formula	symmetry	theory	cell volume V [Å³]	number of atoms in the cell
tetragonal Ag2O12Te2ThZn3	I4_1/acd	r2SCAN	2066	160